Simulation summary

Crystal, Space group, Theory, Result
In4P2AsSb, Pm, r2SCAN, unit cell volume 229.7 Å³; number of formula units Z 1
GaScGe2O7, C2, PBEsol, volume of the conventional unit cell (22 atoms) 258.6 Å³
Pb2SnS3, P-3m1, PBEsol, conventional cell volume (Z = 1) 150.1 Å³
Ca3BPO3, P63/mmc, r2SCAN, cell volume V 262.4 Å³; number of formula units Z 2
shandite Ni3Pb2S2, -, r²SCAN+rVV10, cell volume (hexagonal axes) 365.6 Å³; number of atoms in the cell 21; volume per atom 17.41 Å³
Au3Cu2In, P-6m2, PBEsol, volume of the conventional unit cell (Z = 1) 96.41 Å³
Sn2GeSiO8, P2/m, PBEsol, unit cell volume 124.2 Å³; number of formula units Z 1
Cs2TiF2Br4, C2/m, PBEsol, unit cell volume 565.9 Å³; number of atoms in the cell 18
Sc3MgNbP5, P63mc, r2SCAN, unit cell volume 364.4 Å³; number of formula units Z 2; volume per atom 18.22 Å³
Sc2Ti2SiGe, Imma, PBEsol, unit cell volume 427.3 Å³; number of formula units Z 4; volume per atom 17.80 Å³
LuAg2, I4/mmm, HSE06+D3, cell volume V 115.9 Å³; number of formula units Z 2; volume per atom 19.31 Å³
Cu2ZnGeSeS3, Cm, PBEsol, unit cell volume 302.8 Å³; number of atoms in the cell 16
Y4ZrN3Cl4, R-3m, r²SCAN+D4, "unit cell volume (hexagonal axes, 36 atoms) 679.3 Å³"
Li3AsSe3S, Cm, HSE06, conventional cell volume (16 atoms) 367.9 Å³
TaHf2Si3C6, P3m1, PBEsol, cell volume (Z = 1) 151.7 Å³
AuAg2In, I-4m2, HSE06, volume of the conventional unit cell 148.4 Å³; number of formula units Z 2
HfCo2NiSi4, Pm, SevenNet-0 (machine-learned potential), unit cell volume (Z = 1) 106.1 Å³
Cu3HgC, Pm-3m, MACE-MPA-0 (machine-learned potential), volume of the unit cell 64.05 Å³; number of formula units Z 1
VMnCoGa, F-43m, r2SCAN, cell volume 196.3 Å³; number of formula units Z 4
Ca3Ir4Ge4, I-43m, r2SCAN, volume of the unit cell 436.0 Å³; number of formula units Z 2
MgPtCuPb, F-43m, optPBE-vdW, volume of the conventional unit cell 297.9 Å³; number of formula units Z 4
diniobium carbide (Nb2C), P-3m1, SevenNet-0 (machine-learned potential), volume of the unit cell (Z = 1) 42.97 Å³
NbCo4Be2Si2, P4/mmm, r2SCAN, conventional cell volume 96.93 Å³; number of formula units Z 1; volume per atom 10.77 Å³
Ta5W, Cmmm, HSE06, conventional cell volume (12 atoms) 212.2 Å³; volume per atom 17.68 Å³
MnNi2Be2, I4mm, r²SCAN+rVV10, cell volume (Z = 2) 96.70 Å³
KZnSb, P-6m2, HSEsol, cell volume V (Z = 1) 92.88 Å³
V3Te4, C2/m, r2SCAN, cell volume V 343.3 Å³; number of formula units Z 2
InGaSb2P4, Amm2, PBEsol, volume of the conventional unit cell 326.1 Å³; number of formula units Z 2
BaIrNiGa, R3m, LDA, volume of the conventional unit cell (hexagonal axes) 253.0 Å³; number of formula units Z 3; volume per atom 21.09 Å³
YRu2, Fd-3m, r2SCAN, cell volume V (24 atoms) 423.4 Å³
Ta7Ir, I4/mmm, HSE06, conventional cell volume 277.3 Å³; number of formula units Z 2
ZrTi2C, C2/m, r2SCAN, unit cell volume (16 atoms) 258.1 Å³